DFT results

Compound & Symmetry & Functional & Result \\
\hline
Co-Ni-Zn compound Co2Ni3Zn5 & P4/mmm, No. 123 & r²SCAN & unit cell volume 117.9 Å³; number of atoms in the cell 10 \\
FePd & P4/mmm & r²SCAN & unit cell volume 109.4 Å³; number of atoms in the cell 8 \\
CN2Zr3 & Immm, No. 71 & PET-OMAD-S (machine-learned potential) & unit cell volume 145.2 Å³; number of formula units Z 2 \\
CSiTaTi & Pmm2, No. 25 & HSE & unit cell volume 110.6 Å³; number of formula units Z 2 \\
KF & Fm-3m & GGA-PBEsol & unit cell volume 148.1 Å³; number of formula units Z 4 \\
yttrium gallium aluminum nitride (YGaAlN3) & Cc, No. 9 & PET-MAD-S 1.6+D3(BJ) (machine-learned potential) & unit cell volume (24 atoms) 304.6 Å³ \\
Ag4Mg5In & P4/mmm & r²SCAN & unit cell volume 189.3 Å³; number of atoms in the cell 10 \\
CGeTi2 MAX phase & P6_3/mmc, No. 194 & PET-OMat-S (machine-learned potential) & unit cell volume (8 atoms) 107.5 Å³ \\
Ni-Cu-Au compound Ni6CuAu5 & Pmm2, No. 25 & GGA-PBEsol & unit cell volume 179.9 Å³; number of formula units Z 1; volume per atom 14.99 Å³ \\
zirconium niobium nitride (Zr2NbN3) & P-3m1, No. 164 & PET-OMat-S (machine-learned potential) & unit cell volume (Z = 1) 70.46 Å³; volume per atom 11.74 Å³ \\
AlInPSb & R3m, No. 160 & GGA-PBE & unit cell volume (hexagonal axes) 271.4 Å³; number of formula units Z 3 \\
Ta-Co-Ag compound TaCo2Ag & P4/mmm, No. 123 & GGA-PBEsol & unit cell volume (4 atoms) 52.46 Å³; volume per atom 13.11 Å³ \\
LiRuF6 & R-3 & r²SCAN & unit cell volume (hexagonal axes, 24 atoms) 295.4 Å³; volume per atom 12.31 Å³ \\
manganese palladium oxide (MnPd3O6) & Cmmm, No. 65 & r2SCAN+U & unit cell volume (20 atoms) 223.4 Å³ \\
Ti-Pd-Co-Ga compound TiPdCoGa & F-43m, No. 216 & HSE & unit cell volume 224.3 Å³; number of atoms in the cell 16 \\
BaCaIN & Pmm2, No. 25 & GGA-PBEsol & unit cell volume 129.8 Å³; number of formula units Z 1; volume per atom 32.46 Å³ \\
ordered CdGe0.5Si0.5O3 & R3, No. 146 & GGA-PBEsol & unit cell volume (hexagonal axes) 327.3 Å³; number of atoms in the cell 30 \\
AsSbSr3 & Pm-3m, No. 221 & GGA-PBEsol & unit cell volume (5 atoms) 191.7 Å³ \\
lithium vanadium oxide (Li2VO3) & R-3c, No. 167 & r²SCAN & unit cell volume (hexagonal axes) 288.0 Å³; number of atoms in the cell 36 \\
cesium iron selenide (Cs3FeSe3) & Cmce, No. 64 & r2SCAN+rVV10 & unit cell volume 2060 Å³; number of formula units Z 8; volume per atom 36.78 Å³ \\
Sr2Ru & Fm-3m & BLYP & unit cell volume 383.2 Å³; number of formula units Z 4 \\
IrNi2 & I4/mmm & GGA-PBEsol & unit cell volume 70.29 Å³; number of formula units Z 2 \\
scandium hafnium niobium silicide (ScHf4NbSi4) & Pm, No. 6 & r²SCAN & unit cell volume 177.5 Å³; number of atoms in the cell 10 \\
La-Zn-Bi compound LaZnBi2 & P4/nmm, No. 129 & r2SCAN+rVV10 & unit cell volume 221.6 Å³; number of atoms in the cell 8 \\
gallium aluminum phosphide (GaAl2P3) & P3m1, No. 156 & PET-MAD-S 1.6 (machine-learned potential) & unit cell volume (Z = 1) 122.6 Å³; volume per atom 20.43 Å³ \\
InGa5As6 & P31m & GGA-PBEsol & unit cell volume (Z = 1) 281.8 Å³ \\
LaRhPb2 & Cmcm & GGA-PBE & unit cell volume (16 atoms) 413.1 Å³ \\
ordered BeCdS0.5Te1.5 & Pmm2, No. 25 & GGA-PBEsol & unit cell volume (8 atoms) 203.1 Å³ \\
C8H18N2O4 & C2/m, No. 12 & rVV10 & unit cell volume (64 atoms) 517.3 Å³ \\
Ta2C & Pnma & r²SCAN & unit cell volume 165.4 Å³; number of formula units Z 4 \\
BNiO4Zn & Pnma, No. 62 & r2SCAN+U & unit cell volume 250.9 Å³; number of atoms in the cell 28; volume per atom 8.960 Å³ \\
lead hafnium oxide (PbHfO3) & R3m, No. 160 & r2SCAN+rVV10 & unit cell volume (hexagonal axes) 211.4 Å³; number of formula units Z 3 \\